| Crystal | Symmetry | Method | Colour CIELAB (L*) | Colour CIELAB (a*) | Colour CIELAB (b*) | Colour CIELAB (C*) |
|---|---|---|---|---|---|---|
| MgPdAgIn | F-43m | r2SCAN | 72 | 45 | 2 | 45 |
| indium hafnium selenide In<sub>2</sub>Hf<sub>3</sub>Se<sub>6</sub> | C2/m, monoclinic | r2SCAN+rVV10 | 66 | -6 | -5 | 8 |